Simulation summary

YBiO2S in P3m1 was studied in PET-OMAD-S (machine-learned potential), where its shear modulus (VRH average) equals 50.03 GPa, its VRH-averaged elastic modulus E equals 130.5 GPa, its stiffness matrix element C11 equals 166.9 GPa, its stiffness matrix element C12 equals 86.03 GPa, its stiffness matrix element C13 equals 81.55 GPa and its stiffness matrix element C33 equals 169.0 GPa.
monoclinic Sr2Ca2Cd2As2SbP in Cm was studied in SevenNet-0+D3(BJ) (machine-learned potential), where its shear modulus (VRH average) equals 19.74 GPa, its VRH-averaged elastic modulus E equals 51.83 GPa, its maximum zone-centre phonon frequency ω_max of the modelled cell equals 224.8 1/cm, its energy relative to the composition-weighted average of SrCaCdAsSb and SrCaCdAsP in their Cmc21 forms equals 9.181 meV/atom, its Poisson's ratio (Voigt–Reuss–Hill average) equals 0.313 and its aggregate compressional wave velocity VP equals 3.839 km/s.